Simulation summary

- SnSi3O8 [P3]: rigid-ion Morse (force field) unit cell volume 221.9 Å³, number of atoms in the cell 12
- monoclinic AlCu2Ni [P2/m]: PET-OMat-S (machine-learned potential) volume of the conventional unit cell (Z = 1) 48.13 Å³, volume per atom 12.03 Å³
- LuCoAl [Amm2]: DFT (PBE) volume of the conventional unit cell 401.3 Å³, number of atoms in the cell 24, volume per atom 16.72 Å³
- rhombohedral Pb2Si3C3Sn2 [R3m]: DFT-LDA conventional cell volume (hexagonal axes) 531.0 Å³, number of formula units Z 3
- rock-salt CsCl [Fm-3m]: DFT (PBEsol) volume of the conventional unit cell 327.6 Å³, number of formula units Z 4
- monoclinic Si11C [Cm]: MEAM (force field) volume of the conventional unit cell (Z = 2) 440.9 Å³
- monoclinic Cs2GeTe2S [C2/m]: r2SCAN+rVV10 unit cell volume (Z = 4) 984.7 Å³
- hexagonal Al3Hf4 [P6/mmm]: r2SCAN meta-GGA volume of the conventional unit cell 133.3 Å³, number of formula units Z 1, volume per atom 19.05 Å³
- tetragonal NiCuCo8Ti2 [P-4m2]: EAM (force field) cell volume V 150.5 Å³, number of formula units Z 1
- rhombohedral MoMgN2 [R-3m]: r2SCAN+D3(BJ) unit cell volume (hexagonal axes, Z = 3) 116.6 Å³
- orthorhombic NiBaO2 [Cmcm]: r2SCAN+U cell volume V (Z = 4) 251.2 Å³, volume per atom 15.70 Å³
- orthorhombic Al5Pd2Ca [Immm]: r2SCAN meta-GGA cell volume V 290.7 Å³, number of formula units Z 2
- cubic SnPdSe [P2_13]: r2SCAN+rVV10 volume of the conventional unit cell (Z = 4) 250.8 Å³, volume per atom 20.90 Å³
- Ge2CO2 [I-4m2]: PBE+D3(BJ) unit cell volume (Z = 2) 121.6 Å³
- wurtzite ZnS [P6_3mc]: Stillinger-Weber (force field) volume of the unit cell 78.99 Å³, number of atoms in the cell 4
- geikielite (TiMgO3) [R-3]: rev-vdW-DF2 unit cell volume (hexagonal axes) 315.7 Å³, number of formula units Z 6